crystal, symmetry, theory, result
Ni5Pd2Pt2, C2/m, r2SCAN meta-GGA, energy above the ground-state hull 31 meV atom⁻¹; E_coh 4.81 eV atom⁻¹; DOS at the Fermi level 1.09 per eV per atom; bare linear specific-heat coefficient γ_b 23.13 mJ/(mol K²); D_calc 12.97 g/cc; spin-orbit-corrected formation energy per atom -0.042 eV atom⁻¹
RhTiHf, "P4/mmm, No. 123", r2SCAN meta-GGA, energy above the ground-state hull 31 meV atom⁻¹; E_coh 6.12 eV atom⁻¹; DOS at the Fermi level 0.59 per eV per atom; bare linear specific-heat coefficient γ_b 4.17 mJ/(mol K²); D_calc 10.77 g/cc; spin-orbit-corrected formation energy per atom -0.628 eV atom⁻¹
Rh2CaSrGe2, "P4mm, No. 99", r2SCAN meta-GGA, energy above the ground-state hull 26 meV atom⁻¹; E_coh 4.53 eV atom⁻¹; DOS at the Fermi level 0.62 per eV per atom; bare linear specific-heat coefficient γ_b 8.76 mJ/(mol K²); D_calc 6.07 g/cc
AlPtNiLa, "R3m, No. 160", r2SCAN meta-GGA, energy above the ground-state hull 110 meV atom⁻¹; E_coh 5.33 eV atom⁻¹; DOS at the Fermi level 0.60 per eV per atom; bare linear specific-heat coefficient γ_b 5.64 mJ/(mol K²); D_calc 8.78 g/cc; spin-orbit-corrected formation energy per atom -0.857 eV atom⁻¹
InZn3Ca2, "Fmmm, No. 69", r2SCAN meta-GGA, energy above the ground-state hull 34 meV atom⁻¹; E_coh 2.19 eV atom⁻¹; DOS at the Fermi level 0.51 per eV per atom; bare linear specific-heat coefficient γ_b 7.26 mJ/(mol K²); D_calc 4.77 g/cc
Zn2Cr, "C2/m, No. 12", r2SCAN meta-GGA, energy above the ground-state hull 101 meV atom⁻¹; E_coh 2.16 eV atom⁻¹; DOS at the Fermi level 0.29 per eV per atom; bare linear specific-heat coefficient γ_b 2.04 mJ/(mol K²); D_calc 7.11 g/cc
Zr5NbFe4, P4/mmm, r2SCAN meta-GGA, energy above the ground-state hull 127 meV atom⁻¹; E_coh 5.35 eV atom⁻¹; DOS at the Fermi level 0.64 per eV per atom; bare linear specific-heat coefficient γ_b 15.2 mJ/(mol K²); D_calc 7.50 g/cc
CoY6S4, "Cmcm, No. 63", r2SCAN meta-GGA, energy above the ground-state hull 0.0 meV atom⁻¹; E_coh 5.43 eV atom⁻¹; DOS at the Fermi level 0.42 per eV per atom; bare linear specific-heat coefficient γ_b 10.8 mJ/(mol K²); D_calc 4.81 g/cc
Ba6AsP2O, P21/c, r2SCAN+rVV10, energy above the ground-state hull 111 meV atom⁻¹; E_coh 4.08 eV atom⁻¹; DOS at the Fermi level 0.31 per eV per atom; bare linear specific-heat coefficient γ_b 7.2 mJ/(mol K²); D_calc 4.79 g/cc
CdH4, "P1, No. 1", r2SCAN+rVV10, energy above the ground-state hull 77 meV atom⁻¹; E_coh 2.06 eV atom⁻¹; DOS at the Fermi level 0.08 per eV per atom; bare linear specific-heat coefficient γ_b 0.90 mJ/(mol K²); D_calc 2.97 g/cc
Zn3Au4Pd, "I4/mmm, No. 139", r2SCAN meta-GGA, energy above the ground-state hull 32 meV atom⁻¹; E_coh 3.03 eV atom⁻¹; DOS at the Fermi level 0.25 per eV per atom; bare linear specific-heat coefficient γ_b 4.80 mJ/(mol K²); D_calc 14.37 g/cc; spin-orbit-corrected formation energy per atom -0.259 eV atom⁻¹
GaSrGe2, "P-3m1, No. 164", r2SCAN meta-GGA, energy above the ground-state hull 30 meV atom⁻¹; E_coh 3.56 eV atom⁻¹; DOS at the Fermi level 0.13 per eV per atom; bare linear specific-heat coefficient γ_b 1.20 mJ/(mol K²); D_calc 5.23 g/cc
La8GeTe4S3, "R-3m, No. 166", r2SCAN+rVV10, energy above the ground-state hull 15 meV atom⁻¹; E_coh 5.57 eV atom⁻¹; DOS at the Fermi level 0.47 per eV per atom; bare linear specific-heat coefficient γ_b 17.8 mJ/(mol K²); D_calc 6.18 g/cc; spin-orbit-corrected formation energy per atom -1.996 eV atom⁻¹
Hf2Mn3Ga, R-3m, r2SCAN meta-GGA, energy above the ground-state hull 14 meV atom⁻¹; E_coh 4.49 eV atom⁻¹; DOS at the Fermi level 0.74 per eV per atom; bare linear specific-heat coefficient γ_b 10.50 mJ/(mol K²); D_calc 10.09 g/cc; spin-orbit-corrected formation energy per atom -0.288 eV atom⁻¹
Ni2YSi2, "I4/mmm, No. 139", r2SCAN meta-GGA, energy above the ground-state hull 0.0 meV atom⁻¹; E_coh 5.43 eV atom⁻¹; DOS at the Fermi level 0.58 per eV per atom; bare linear specific-heat coefficient γ_b 6.85 mJ/(mol K²); D_calc 5.89 g/cc
FeRh2B, Pnma, r2SCAN meta-GGA, energy above the ground-state hull 39 meV atom⁻¹; E_coh 5.73 eV atom⁻¹; DOS at the Fermi level 0.43 per eV per atom; bare linear specific-heat coefficient γ_b 4.08 mJ/(mol K²); D_calc 9.51 g/cc